Simulation summary

Task: estimate the DFT (r2SCAN) result for the AsFO₄Ti(1 1 1) surface [C2/c] (terminated by O over F and AsO).
Answer: out-of-plane displacement of outer oxygen atoms (positive away from the slab centre) 0.41 Å

Q: What does DFT (r2SCAN) give for MoN₃Y [Cmcm]?
A: The E above hull is 16 meV per atom, the cohesive energy of the solid is 5.92 eV/atom and the theoretical density is 5.57 g/cm^3.

Q: What does DFT (r2SCAN) give for Ba2Pd4In3Sb [P-4m2]?
A: The DOS at the Fermi level (SOC included) is 0.43 per eV per atom.

Task: estimate the DFT (r2SCAN) result for Sr5InGe2 [I4/mcm].
Answer: compression modulus 30 GPa

Task: estimate the hybrid DFT (HSE06) result for Cr₃S₂Se₂ [C2/m].
Answer: theoretical single-spin-channel band gap 2.43 eV

Task: estimate the hybrid DFT (HSE06) result for Li5UO6 [C2/m].
Answer: theoretical energy gap 0.00 eV

Q: What does DFT (r2SCAN) give for AgCsF₆In [Imma]?
A: The effective electron mass in the a direction is 0.91 m_0 and the b-axis electron effective mass is 34 m_0.

Q: What does r²SCAN+U give for CuMn(PO4)2 [P21/m]?
A: The F_vib(50 K) is 90 meV per atom, the F_vib(100 K) is 88 meV per atom, the F_vib(200 K) is 81 meV per atom, the F_vib(298 K) is 67 meV per atom, the F_vib(600 K) is -6 meV per atom and the F_vib(1000 K) is -155 meV per atom.

Q: What does the study of adsorption in HSE06 (starting from r²SCAN's structures) give for the BHf₄N₂(10-17) surface [R-3m]?
A: The hydrogen adsorption energy calculated with the HSE06 hybrid functional is -1.63 eV.

Task: estimate the r²SCAN+rVV10 result for the C₁₂H₂₄INaO₆(01-12) surface [R-3] (terminated by H over H, H (out of HC), HC₂O (out of H₂C₂O), O, H, HC (out of H₃C) and H, from the bulk band edges).
Answer: surface electron affinity χ 0.07 eV

Task: estimate the DFT (r2SCAN) result for IrW [Pnma].
Answer: magnetization M 0.00 Bohr magnetons per atom

Task: estimate the DFT (r2SCAN) result for Mg₂Rh₃V [Cmmm].
Answer: 3d orbital population per V atom (occupied states) 3.7, V 3d-band center vs. EF (occupied states) -2.95 eV, 4d orbital population per Rh atom (occupied states) 8.6 and Rh 4d-band center vs. EF (occupied states) -2.94 eV